Task: estimate the r²SCAN result for the (100) surface of ZnTiN2 (Pna21).
Answer: r2SCAN molecular adsorption energy of H₂ -0.38 eV

Q: What does r2SCAN+rVV10 with HSE06 band edges give for cubic TiN(100) on top of cubic HfPdSn(100) (remark: this method failed a lab check: a barrier's change between two metals on one substrate)?
A: The Schottky barrier height for electrons is 0.301 eV and the Schottky barrier height for holes is 0.280 eV.

Q: What does r²SCAN give for a Nᵢ-Nᵢ pair in 4H-silicon carbide (remark: the host may rearrange around N_i–N_i(+2); N_i can rearrange into a lower defect)?
A: The E_bind for (Nᵢ–Nᵢ)⁺² from Nᵢ⁺¹ + Nᵢ⁺¹ (positive if bound) is 3.47 eV.

Q: What does r2SCAN+rVV10 give for anti-CdCl2-type caesium oxide?
A: The EFG V_zz (Cs) is 5.26 ×10²¹ V/m², the η of the EFG at Cs is 0.00, the size of the Cs NMR quadrupolar coupling C_Q is 0.436 MHz, the highest NQR transition frequency for Cs is 0.093 MHz, the EFG V_zz (O) is 0.25 ×10²¹ V/m² and the η of the EFG at O is 0.00.

Q: What does r²SCAN give for the (110) intermetallic BaCd₂ surface (Imma) (film 11.0 angstroms in thickness)?
A: The average nearest-neighbor distance is 3.137 Å, the film thickness (nucleus to nucleus) is 10.05 Å and the minimum atomic pair distance r_min is 2.929 Å.

Q: What does r²SCAN give for Ba₂H₃F (Pmc2₁)?
A: The EFG V_zz (F) is -0.99 ×10²¹ V/m² and the η of the EFG at F is 0.31.

Task: estimate the r²SCAN result for TaNiAu (C2/m).
Answer: plasma frequency 3.97 eV, root-mean-square Fermi velocity 4.03 ×10⁵ m/s, ρ_0 × λ 13.5 ×10⁻¹⁶ Ω m², smallest intraband plasma frequency 2.87 eV, maximum plasma frequency 5.38 eV and ρ_0λ along the best axis 7.35 ×10⁻¹⁶ Ω m²

Task: estimate the r²SCAN result for intermetallic Y₂Au₃Al₆ (P6̄2m).
Answer: bare conduction-electron plasma energy E_p 3.91 eV, unscreened plasma energy (minimum over polarisation directions) 3.39 eV, energy of the lowest plasmon mode 14.52 eV, solar-weighted absorptance of an optically thick sample 43 %, visible transmittance T_vis at a film thickness of 10 nm 25 % and spectral width of the indefinite-permittivity range 0.00 eV

Task: estimate the HSE06 result for RbSF₅ (Pnma).
Answer: calculated energy band gap 6.6 eV

Task: estimate the r²SCAN result for intermetallic ScPd₅Zn₂ (I4/mmm).
Answer: CIE 1976 lightness 78, CIELAB a* 0.00, CIELAB b* -7 and C* value in CIELAB color space 7

Task: estimate the r2SCAN+rVV10 shifted to the HSE06 gap result for Cs2Pb2TeSe2 (C2/m).
Answer: n(589 nm) at 11° from c 3.02, RI at 589 nm (along b) 3.39 and 589 nm refractive index along an indicatrix axis inclined at 18° to a 4.74

Task: estimate the r2SCAN+rVV10 result for the scandium selenide ScSe₂ (P1̄).
Answer: conduction-band effective mass 0.51 m₀

Task: estimate the HSE06 result for the (100) surface of TaW5 (C2/m) (14.3 Å film) (remark: doubtful: it includes the strain energy of another functional's geometry).
Answer: surface energy per unit area 4.5 J m⁻²

Task: estimate the r2SCAN+U and HSE06 result for the sodium chromium chloride Na₂CrCl₄ (P2₁/c).
Answer: largest ω_LO among the polar modes 338 cm-1

Q: What does r2SCAN+U+rVV10 give for In3Cr2Br9 (P3m1)?
A: The d_NN(Cr–Br) is 2.45 Å and the d_NN(In–Br) is 3.19 Å.

Task: estimate the r2SCAN+rVV10 result for a vertical Mo₀.₂₅W₀.₇₅Te₂/WSe₂ heterostructure of monolayers.
Answer: interlayer binding energy 17.41 meV Å⁻², interfacial distance 3.722 Å and interfacial dipole -0.041 eV